Calculated properties

Crystal & Symmetry & Case & Method & Speed of sound (longitudinal, polycrystalline) [km s⁻¹] & Isotropic aggregate VS [km s⁻¹] & θD^el [K] \\
\hline
NiCo4 & Immm & - & PBEsol & 6.470 & 3.493 & 531.6 \\
AgIr2Y2 & Immm & - & PBEsol & 4.040 & 1.858 & 229.0 \\
TiNb2C3 & Immm & - & PBEsol & 9.182 & 5.538 & 828.3 \\
Cu4ScGd & Pmma & superlattice, 1/1 stacking & PBEsol & 4.045 & 1.662 & 221.4 \\
AlInCu2SeS3 & P1 & - & PBEsol & 5.071 & 2.526 & 310.3 \\
AuSr3N & Pm-3m & - & PET-OMAD-S (machine-learned potential) & 3.569 & 2.015 & 223.7 \\